Calculations on NdOBr (P4/nmm) with r2SCAN+rVV10 yield a volume of the unit cell (6 atoms) of 122.4 Å³. With MACE-MPA-0 (machine-learned potential), we obtain for CaMgTl$_{2}$Br$_{6}$ (calcium magnesium thallium bromide) (R$\bar{3}$) a volume of the conventional unit cell (hexagonal axes, Z = 3) of 1000 Å³. With LAK, we obtain for TaNi3 (Pm-3m) a cell volume V (Z = 1) of 51.02 Å³ and a volume per atom of 12.76 Å³. With PBEsol, we obtain for cubic perovskite PbTiO$_{3}$ a unit-cell volume (5 atoms) of 61.22 Å³. With r2SCAN, we obtain for NdAg2Zn2(AsO4)3 (I4_1/acd) a volume of the conventional unit cell (Z = 8) of 1974 Å³. Calculations on PtSi$_{4}$C$_{4}$Sn (P3m1) with PBEsol yield a cell volume (10 atoms) of 126.5 Å³ and a volume per atom of 12.65 Å³. With r2SCAN+rVV10, we obtain for SrBiAs (strontium bismuth arsenide) (Cmcm) a volume of the conventional unit cell of 360.2 Å³ and a number of atoms in the cell of 12. Calculations on the Co-Pt-Ni compound CoPtNi$_{5}$ (R3m) with r2SCAN yield a volume of the unit cell (hexagonal axes) of 242.5 Å³, a number of atoms in the cell of 21 and a volume per atom of 11.55 Å³.